orthorhombic barium indium oxide, oxygen-site chlorine, site 8c at 0.14 0.05 0.47 by HSE06 → (+1/0) defect level above the top of the valence band 2.17 eV, (+1/0) defect level below the bottom of the conduction band 0.02 eV
4H-carborundum in #186, carbon-site oxygen paired with silicon-site boron by r²SCAN (remark: B_Si–O_C(-1) may not be converged; at or just beyond a band edge in HSE06) → (0/-1) defect level above the top of the valence band 2.76 eV
rhombohedral magnesium orthovanadate (Mg₃V₂O₈) in #166, magnesium-site lithium by DD-RSH-CAM (remark: further charges may be stable) → (0/-1) defect level above the top of the valence band 2.11 eV, (0/-1) defect level below the bottom of the conduction band 4.81 eV
orthorhombic KAuS₅ in #72, sulfur-site phosphorus, site 16k at 0.21 0.18 0.11 by HSE06 → (+1/0) defect level above the top of the valence band 0.71 eV, (+1/0) defect level below the bottom of the conduction band 1.91 eV, (0/-1) defect level above the top of the valence band 1.61 eV, (0/-1) defect level below the bottom of the conduction band 1.00 eV
orthorhombic indium titanate (In₂TiO₅) in #62, indium-site nickel, site 4c at 0.17 0.25 0.74 by HSE06 → (+1/0) defect level above the top of the valence band 0.76 eV, (+1/0) defect level below the bottom of the conduction band 2.93 eV, (0/-1) defect level above the top of the valence band 1.15 eV, (0/-1) defect level below the bottom of the conduction band 2.54 eV
GaAl3Sb4 in P-43m, interstitial Sb by HSE06 (remark: further charges may be stable) → (+1/-1) defect level above the top of the valence band 0.83 eV, (+1/-1) defect level below the bottom of the conduction band 0.29 eV
Y3CuO6 in P-1, interstitial O by HSE06 (remark: further charges may be stable) → (0/-2) defect level above the top of the valence band 2.02 eV, (0/-2) defect level below the bottom of the conduction band 0.24 eV
BaZn3V2O8(OH)2 in R-3m, Zn vacancy by r²SCAN with HSE06 band edges (remark: By its imaginary polar vibration the perfect crystal would distort at 0 K, and these numbers are for the undistorted form) → (+2/+1) defect level above the top of the valence band 0.24 eV, (+2/+1) defect level below the bottom of the conduction band 4.42 eV
orthorhombic HfSnO₄ in #65, hafnium-site erbium by r²SCAN with HSE06 band edges (remark: further charges may be stable; 4f levels left out) → (0/-1) defect level above the top of the valence band 0.63 eV, (0/-1) defect level below the bottom of the conduction band 3.48 eV
zincite (zinc monoxide), zinc monovacancy paired with zinc-site gallium by HSE06 → (+1/0) defect level above the top of the valence band 0.42 eV, (+1/0) defect level below the bottom of the conduction band 2.11 eV, (0/-1) defect level above the top of the valence band 0.78 eV, (0/-1) defect level below the bottom of the conduction band 1.75 eV
tetragonal CaAl₂Te₄ in #125, aluminum-site magnesium, site 2d at 0.75 0.25 0.5 by r²SCAN+rVV10 with HSE06 band edges (remark: further charges may be stable) → (0/-1) defect level above the top of the valence band 0.10 eV, (0/-1) defect level below the bottom of the conduction band 1.88 eV
orthorhombic HgBeS₂ in #33, antisite sulfur on the mercury sublattice by r²SCAN with HSE06 band edges → (+2/+1) defect level above the top of the valence band 0.26 eV, (+2/+1) defect level below the bottom of the conduction band 2.31 eV, (+1/0) defect level above the top of the valence band 0.80 eV, (+1/0) defect level below the bottom of the conduction band 1.77 eV, (0/-1) defect level above the top of the valence band 1.57 eV, (0/-1) defect level below the bottom of the conduction band 1.01 eV
zircon-type erbium(III) phosphate, oxygen monovacancy by r²SCAN with HSE06 band edges (remark: further charges may be stable; 4f levels left out) → (+2/0) defect level above the top of the valence band 2.79 eV, (+2/0) defect level below the bottom of the conduction band 5.30 eV, (0/-2) defect level above the top of the valence band 6.84 eV, (0/-2) defect level below the bottom of the conduction band 1.25 eV
cubic scandium sesquioxide in #206, interstitial iron by DD-RSH-CAM (remark: further charges may be stable) → (+3/+2) defect level above the top of the valence band 2.58 eV, (+3/+2) defect level below the bottom of the conduction band 4.70 eV
Cd5TeS4 in I-4m2, Li on Cd's site, site 4e at 0 0 0.41 by HSE06 → (0/-1) defect level above the top of the valence band 0.09 eV, (0/-1) defect level below the bottom of the conduction band 1.29 eV
tetragonal ordered GaSb₀.₅P₀.₅ in #122, gallium-site magnesium by DD-RSH-CAM → (0/-1) defect level above the top of the valence band 0.03 eV, (0/-1) defect level below the bottom of the conduction band 1.61 eV